Ba4(Se2)(SeH)2F4 (I4/mmm) by derived from G0W0 from HSE06 -> G0W0 correction to the HSE06 band gap 1.43 eV